DFT results

[r²SCAN+U] green phase BaY2CuO5: total magnetic moment = 0.00 μB/formula unit
[r²SCAN+U] Zn2VO4 (Imma, #74): total magnetic moment = 0.00 μB/formula unit
[r2SCAN] Yb3S2F4 (I4/mmm, #139): total magnetic moment = 2.00 μB/formula unit
[LDA] corundum V2O3 (remark: other calculations of this phase find no net moment): total magnetic moment = 2.16 μB/formula unit
[r²SCAN+rVV10] Ac3SbS3 (R3c, #161): total magnetic moment = 0.00 μB/formula unit
[r²SCAN+rVV10] GaUBr6 (C2/m, #12): total magnetic moment = 0.00 μB/formula unit
[r2SCAN] LiAg3Au3 (Cmmm, #65): total magnetic moment = 0.00 μB/formula unit
[HSE06] Ag8InGa7O16 (R-3m, #166): total magnetic moment = 0.00 μB/formula unit